Simulation summary

At the HSE06+D3 level, monoclinic LiH3O2 in No. 12 shows a conventional cell volume (24 atoms) of 174.5 Å³. According to rVV10, monoclinic Mo3S3Se2Te in No. 8 has a conventional cell volume of 375.0 Å³ and a number of formula units Z of 2. At the LDA level, monoclinic Mo3C2 in No. 12 shows a conventional cell volume (20 atoms) of 224.2 Å³. According to PET-MAD-S 1.6 (machine-learned potential), Cs3RhF6 in C2/m has a conventional cell volume (20 atoms) of 425.3 Å³ and a volume per atom of 21.26 Å³. At the r2SCAN level, Li2BaGeS4 in I-42m shows a conventional cell volume of 361.8 Å³ and a number of formula units Z of 2. According to PBEsol, triclinic Al6AsP3Sb2 in No. 1 has a conventional cell volume of 281.2 Å³ and a number of atoms in the cell of 12. According to PBEsol, Fr2MgH4 in I4/mmm has a conventional cell volume of 273.3 Å³ and a number of atoms in the cell of 14. According to r2SCAN, LiBaYICl5 in P1 has a conventional cell volume of 277.6 Å³ and a number of formula units Z of 1.